Simulation summary

ZnCdBe2Te2Se2 in Cm, monoclinic / PBE+D3(BJ) / unit-cell volume (16 atoms) 374.1 Å³
C22H22O4 in P-1 / r²SCAN+rVV10 / volume of the unit cell 419.0 Å³ / number of atoms in the cell 48
NiGeRuO5 in P-1, triclinic / r²SCAN+U / conventional cell volume (16 atoms) 158.6 Å³ / volume per atom 9.910 Å³
BaSrIrBiO6 in P1 / DFT-r2SCAN / unit cell volume (Z = 1) 148.3 Å³